r2SCAN gives Y3AlS6 (space group Cmc21) (remark: signs depend on the cell's orientation) a Pockels coefficient (r33) of 2.03 pm/V, a Pockels coefficient (r23) of -1.33 pm/V, a Pockels coefficient (r42) of -0.80 pm/V, a Pockels coefficient (r13) of -0.80 pm/V and a Pockels coefficient (r51) of -0.78 pm/V.

r2SCAN predicts that Ca<sub>2</sub>LaNbO<sub>6</sub> (space group R3, No. 146) (remark: signs depend on the cell's orientation) has a Pockels coefficient (r33) of 12.3 pm/V, a Pockels coefficient (r51) of 2.48 pm/V, a Pockels coefficient (r22) of -2.03 pm/V, a Pockels coefficient (r13) of 1.80 pm/V, a Pockels coefficient (r11) of 1.44 pm/V and a Pockels coefficient (r41) of 1.00 pm/V.

r²SCAN and r²SCAN+rVV10 gives MgCd<sub>4</sub>Te<sub>5</sub> (space group R3m, No. 160) (remark: signs depend on the cell's orientation) a Pockels coefficient (r33) of 4.98 pm/V, a Pockels coefficient (r22) of -4.17 pm/V, a Pockels coefficient (r13) of -2.86 pm/V and a Pockels coefficient (r51) of -2.82 pm/V.

r2SCAN gives CuBS<sub>2</sub> (space group P2<sub>1</sub>, No. 4) (remark: signs depend on the cell's orientation) a Pockels coefficient (r52) of 1.67 pm/V and a Pockels coefficient (r41) of 1.11 pm/V.

r²SCAN and r²SCAN+rVV10 predicts that MgZnTe2 (space group Pmc21) (remark: signs depend on the cell's orientation) has a Pockels coefficient (r33) of -2.72 pm/V, a Pockels coefficient (r23) of 1.31 pm/V, a Pockels coefficient (r42) of 1.25 pm/V, a Pockels coefficient (r13) of 1.20 pm/V and a Pockels coefficient (r51) of 1.04 pm/V.

r2SCAN gives La<sub>3</sub>Si<sub>2</sub>O<sub>7</sub>Cl<sub>3</sub> (space group P2<sub>1</sub>, No. 4) (remark: signs depend on the cell's orientation) a Pockels coefficient (r61) of 0.49 pm/V and a Pockels coefficient (r12) of 0.11 pm/V.

r2SCAN gives Sr-åkermanite (Sr2MgSi2O7) (space group P-421m) (remark: signs depend on the cell's orientation) a Pockels coefficient (r41) of 0.20 pm/V and a Pockels coefficient (r63) of 0.07 pm/V.

r2SCAN predicts that Hf<sub>3</sub>O<sub>3</sub>N<sub>2</sub> (space group Cm, No. 8) (remark: signs depend on the cell's orientation) has a Pockels coefficient (r21) of 0.93 pm/V, a Pockels coefficient (r51) of 0.27 pm/V, a Pockels coefficient (r13) of -0.12 pm/V and a Pockels coefficient (r33) of 0.00 pm/V.

r2SCAN gives Ca2BiVO6 (space group Cmc21) (remark: signs depend on the cell's orientation) a Pockels coefficient (r13) of 2.23 pm/V, a Pockels coefficient (r23) of 1.69 pm/V, a Pockels coefficient (r33) of -1.24 pm/V, a Pockels coefficient (r42) of 1.09 pm/V and a Pockels coefficient (r51) of 0.60 pm/V.

r²SCAN and r²SCAN+rVV10 gives Tl<sub>3</sub>NbS<sub>4</sub> (space group I-43m, No. 217) (remark: signs depend on the cell's orientation) a Pockels coefficient (r41) of -0.83 pm/V.

r2SCAN predicts that LaP<sub>3</sub>O<sub>9</sub> (space group C222<sub>1</sub>, No. 20) (remark: signs depend on the cell's orientation) has a Pockels coefficient (r63) of 1.23 pm/V, a Pockels coefficient (r41) of 0.68 pm/V and a Pockels coefficient (r52) of 0.38 pm/V.

r²SCAN and r²SCAN+rVV10 gives MgGaAlSe<sub>4</sub> (space group I-4, No. 82) (remark: signs depend on the cell's orientation) a Pockels coefficient (r63) of -2.20 pm/V, a Pockels coefficient (r41) of -2.15 pm/V, a Pockels coefficient (r13) of 0.70 pm/V and a Pockels coefficient (r51) of 0.53 pm/V.

r2SCAN gives Zn<sub>2</sub>(BO<sub>3</sub>)(OH) (space group P2<sub>1</sub>, No. 4) (remark: signs depend on the cell's orientation) a Pockels coefficient (r32) of -1.16 pm/V, a Pockels coefficient (r12) of -0.97 pm/V, a Pockels coefficient (r43) of -0.86 pm/V, a Pockels coefficient (r63) of -0.59 pm/V, a Pockels coefficient (r22) of -0.57 pm/V and a Pockels coefficient (r52) of -0.47 pm/V.

r²SCAN and r²SCAN+rVV10 gives Tl<sub>3</sub>VSe<sub>4</sub> (space group I-43m, No. 217) (remark: signs depend on the cell's orientation) a Pockels coefficient (r41) of -1.61 pm/V.

r2SCAN predicts that GaP<sub>3</sub>O<sub>9</sub> (space group Cc, No. 9) (remark: signs depend on the cell's orientation) has a Pockels coefficient (r23) of 0.57 pm/V, a Pockels coefficient (r42) of 0.38 pm/V, a Pockels coefficient (r21) of 0.29 pm/V, a Pockels coefficient (r11) of 0.29 pm/V, a Pockels coefficient (r33) of -0.11 pm/V and a Pockels coefficient (r51) of -0.11 pm/V.

r2SCAN gives AgZn<sub>2</sub>InS<sub>4</sub> (space group I-42m, No. 121) (remark: signs depend on the cell's orientation) a Pockels coefficient (r41) of 2.58 pm/V and a Pockels coefficient (r63) of 2.32 pm/V.

r2SCAN predicts that Mg<sub>2</sub>InSbO<sub>6</sub> (space group R3, No. 146) (remark: signs depend on the cell's orientation) has a Pockels coefficient (r13) of -2.03 pm/V, a Pockels coefficient (r22) of -0.45 pm/V, a Pockels coefficient (r11) of -0.44 pm/V, a Pockels coefficient (r41) of 0.17 pm/V, a Pockels coefficient (r51) of 0.15 pm/V and a Pockels coefficient (r33) of 0.12 pm/V.

r2SCAN predicts that Rb<sub>6</sub>Si<sub>10</sub>O<sub>23</sub> (space group Amm2, No. 38) (remark: signs depend on the cell's orientation) has a Pockels coefficient (r42) of 1.64 pm/V, a Pockels coefficient (r33) of -1.40 pm/V, a Pockels coefficient (r23) of 1.21 pm/V, a Pockels coefficient (r51) of -0.30 pm/V and a Pockels coefficient (r13) of -0.17 pm/V.